Computed values

compound, space group, case, method, PBEsol decomposition energy ΔE_decomp (compound minus competing-phase mixture) [meV atom⁻¹]
cubic Li2NaSn, "Fm-3m, cubic", compare: mixture, PBEsol against the same mixture relaxed again, 33